First-principles data

HSE gives the Li_Ga–N_O complex in β-Ga2O3 (C2/m, monoclinic) (remark: Li_Ga–N_O(+5) has rearranged away from the named sites; the host may rearrange around Li_Ga–N_O(+5); Li_Ga–N_O(+5) may not be converged; shallow levels aren't counted) a highest charge state in which the defect is stable of 5 e.
HSE predicts that the B_C–B_C complex in diamond (C) (remark: shallow levels aren't counted) has a highest charge state in which the defect is stable of 0 e and a lowest stable charge state of -2 e.
HSE predicts that P on Te's site next to a vacancy of Cd in zinc-blende CdTe (F-43m) (remark: P_Te–v_Cd(+3) can rearrange into a lower defect; P_Te–v_Cd can rearrange into a lower defect; shallow levels aren't counted) has a highest charge state in which the defect is stable of 3 e.
HSE predicts that the F_O–Hf_Si complex in alpha-quartz SiO2 (P3221, trigonal) (remark: shallow levels aren't counted) has a highest charge state in which the defect is stable of 1 e and a lowest stable charge state of -1 e.
HSE gives Hf on In's site next to Zn on Ga's site in InGaZnO4 (P2/m) (an ordered alloy) (remark: shallow levels aren't counted) a highest charge state in which the defect is stable of 1 e and a lowest stable charge state of 0 e.
HSE predicts that the Cd_In–V_In complex in zinc-blende InP (remark: Cd_In–v_In(0) can rearrange into a lower defect; the host may rearrange around Cd_In–v_In(0); Cd_In–v_In can rearrange into a lower defect; shallow levels aren't counted) has a highest charge state in which the defect is stable of 0 e.
HSE gives the Sn_Zn–H_i complex in B4 ZnO (remark: Sn_Zn–H_i(+3) is lower with its parts further apart; shallow levels aren't counted) a highest charge state in which the defect is stable of 3 e.